Q: What does r2SCAN meta-GGA give for Ga2SSn in I-42d, tetragonal?
A: The unit cell volume is 400.0 Å³, the number of atoms in the cell is 16 and the volume per atom is 25.00 Å³.

Task: estimate the r2SCAN meta-GGA result for CRu3Zr in Pm-3m, cubic.
Answer: unit cell volume 67.55 Å³ and number of atoms in the cell 5

Task: estimate the r2SCAN meta-GGA result for Li2Mn3NiO8 in R-3m, rhombohedral.
Answer: unit cell volume (hexagonal axes, 42 atoms) 405.7 Å³

Q: What does r²SCAN+rVV10 give for lithium bisulfide in Ama2, orthorhombic?
A: The unit cell volume (Z = 4) is 184.9 Å³ and the volume per atom is 15.41 Å³.